r²SCAN gives LiAgO [Cmme, no. 67] a density of 5.92 g/cm³ and a cohesive energy of 3.48 eV/atom. r²SCAN gives Na2NbSbO6 [P21/c] a density of 5.13 g/cm³, an energy above competing phases of 11 meV/atom and a cohesive energy of 5.07 eV/atom. r²SCAN+rVV10 predicts that LaSeBr [P4/nmm, no. 129] has a density of 5.29 g/cm³, an energy above competing phases of 63 meV/atom and a cohesive energy of 5.07 eV/atom. r²SCAN+rVV10 predicts that Ba2BeBiN [Cmcm] has a density of 5.30 g/cm³, an energy above competing phases of 291 meV/atom and a cohesive energy of 4.03 eV/atom. r²SCAN+rVV10 gives CsTlI3 [R-3] a density of 5.13 g/cm³, an energy above competing phases of 43 meV/atom and a cohesive energy of 2.49 eV/atom. GGA-PBEsol predicts that LiAgAu2 [P4/mmm, no. 123] has a density of 13.34 g/cm³ and a states at Fermi level of 0.24 per eV per atom. r²SCAN gives UMoB4 [Cmmm, no. 65] a density of 9.88 g/cm³ and a states at Fermi level of 0.388 per eV per atom. r²SCAN predicts that VNiB [Cmcm] has a density of 7.04 g/cm³, a cohesive energy of 5.75 eV/atom and a states at Fermi level of 0.609 per eV per atom. r²SCAN predicts that DyPdGa [Pnma, no. 62] has a density of 9.65 g/cm³, an energy above competing phases of -39 meV/atom and a states at Fermi level of 0.52 per eV per atom. r²SCAN gives MnNi6Ge6 [P6/mmm, no. 191] a density of 8.28 g/cm³, a cohesive energy of 4.40 eV/atom and a states at Fermi level of 0.286 per eV per atom. r²SCAN gives AgNbO3 [Pmc2_1, no. 26] a density of 6.72 g/cm³, an energy above competing phases of 15 meV/atom and a cohesive energy of 5.64 eV/atom. In the lab, AgNbO3 (perovskite type) shows a density of 6.782 g/cm³ (X-ray cell volume). LDA gives YRhGe [Pnma, no. 62] a density of 8.24 g/cm³ and a states at Fermi level of 0.44 per eV per atom. r²SCAN predicts that VIrGe [Pnma, no. 62] has a density of 11.72 g/cm³, a cohesive energy of 5.70 eV/atom and a states at Fermi level of 0.09 per eV per atom. r²SCAN gives BaMg3SiN4 [I41/a] a density of 4.17 g/cm³, an energy above competing phases of -10 meV/atom and a cohesive energy of 4.58 eV/atom. r²SCAN+rVV10 gives CsCdSbSe3 [P21/c] a density of 5.10 g/cm³, an energy above competing phases of -4 meV/atom and a cohesive energy of 2.98 eV/atom. r²SCAN predicts that LiHoF4 [I41/a] has a density of 5.88 g/cm³ and an energy above competing phases of -12 meV/atom. In experiments on it, the density is 5.72 g/cm³ (scheelite). r²SCAN gives Al2SnTe4 [C2] a density of 4.62 g/cm³, an energy above competing phases of 63 meV/atom and a cohesive energy of 3.21 eV/atom. r²SCAN predicts that ScNi4Cd [F-43m] has a density of 8.23 g/cm³, an energy above competing phases of -73 meV/atom, a cohesive energy of 4.30 eV/atom and a states at Fermi level of 0.62 per eV per atom. r²SCAN predicts that rocksalt MnO has a density of 5.48 g/cm³ and a cohesive energy of 4.91 eV/atom. Measurements on it find a density of 5.37 g/cm³ (manganosite, cubic) and a cohesive energy of 915.1 kJ/mol (enthalpy of atomisation at 298 K). r²SCAN predicts that Cs2Pd3Bi7 [P6mm, no. 183] has a density of 7.85 g/cm³, an energy above competing phases of 15 meV/atom, a cohesive energy of 2.79 eV/atom and a states at Fermi level of 0.31 per eV per atom. r²SCAN+rVV10 predicts that CsTl2I3 [Immm, no. 71] has a density of 5.38 g/cm³, an energy above competing phases of 79 meV/atom and a cohesive energy of 2.64 eV/atom. r²SCAN predicts that La2InSi2 [Pbam, no. 55] has a density of 5.81 g/cm³, an energy above competing phases of -25 meV/atom, a cohesive energy of 4.69 eV/atom and a states at Fermi level of 0.36 per eV per atom. GGA-PBEsol gives KInSe2 [I4/mcm, no. 140] a density of 4.663 g/cm³, a mean distance to the nearest neighbour of 2.823 Å, a lattice constant a of 8.025 Å, a lattice constant c of 6.898 Å and a mean distance from the K site to its 10 nearest neighbours of 3.434 Å. GGA-PBEsol gives AlAs (+0.5% axial strain in the [001] direction) a density of 3.688 g/cm³, a mean distance to the nearest neighbour of 2.461 Å, a shortest distance from Al to its first shell of neighbours of 2.461 Å, a longest distance from Al to its first shell of neighbours of 2.461 Å and a mean transverse strain of -0.165 %. In the lab, unstrained AlAs (zincblende, F-43m) shows a density of 3.74 g/cm³ (300 K). r²SCAN+D4 gives PBr2Cl [P-1] a density of 2.97 g/cm³ and an energy above competing phases of 8 meV/atom. r²SCAN+rVV10 predicts that ε-Hf3N2 has a density of 13.60 g/cm³, a cohesive energy of 7.61 eV/atom and a states at Fermi level of 0.251 per eV per atom. r²SCAN gives PrBiO3 [Pnma] a density of 8.10 g/cm³ and an energy above competing phases of 158 meV/atom. r²SCAN predicts that CsRbZrF6 [F-43m, no. 216] has a density of 3.28 g/cm³, an energy above competing phases of 42 meV/atom and a cohesive energy of 5.02 eV/atom. r²SCAN predicts that YB6 [Pm-3m, no. 221] has a density of 3.73 g/cm³, an energy above competing phases of 13 meV/atom, a cohesive energy of 6.36 eV/atom and a states at Fermi level of 0.11 per eV per atom. Experimentally, YB6 (Pm-3m) has a density of 3.72 g/cm³ (cubic). r²SCAN predicts that Na3MoO3N [Pmn2_1, no. 31] has a density of 3.00 g/cm³, an energy above competing phases of -37 meV/atom and a cohesive energy of 4.49 eV/atom. r²SCAN+rVV10 predicts that Cs2SnTeS2 [C2/m, no. 12] has a density of 3.91 g/cm³, an energy above competing phases of 19 meV/atom and a cohesive energy of 3.33 eV/atom. r²SCAN predicts that V6OsPd [Pm-3, no. 200] has a density of 9.24 g/cm³, an energy above competing phases of 26 meV/atom, a cohesive energy of 5.30 eV/atom and a states at Fermi level of 0.60 per eV per atom.